First-principles data

1. La2CoMnO6 (P21/c), at 600 K: r²SCAN+U κ_L ∥ a (within one 100 nm grain) 2.2 W/mK, lattice contribution to the thermal conductivity along b within one grain of size 100 nm 2.0 W/mK, intragrain lattice thermal conductivity along c for a grain size of 100 nm 2.0 W/mK
2. manganese metasilicate (Pbcn), 300 K: r²SCAN+U κ_L ∥ a (within one 100 nm grain) 1.3 W/mK, lattice contribution to the thermal conductivity along b within one grain of size 100 nm 1.2 W/mK, intragrain lattice thermal conductivity along c for a grain size of 100 nm 4.0 W/mK
3. In₂GeSe (I4̄2d), 300 K: r²SCAN+rVV10 κ_L ∥ a (within one 100 nm grain) 3.2 W/mK, lattice contribution to the thermal conductivity along b within one grain of size 100 nm 3.2 W/mK, intragrain lattice thermal conductivity along c for a grain size of 100 nm 2.9 W/mK
4. VSr₂O₄Cl (Pbcm), 300 K: DFT (r2SCAN) κ_L ∥ a (within one 100 nm grain) 1.5 W/mK, lattice contribution to the thermal conductivity along b within one grain of size 100 nm 2.1 W/mK, intragrain lattice thermal conductivity along c for a grain size of 100 nm 1.7 W/mK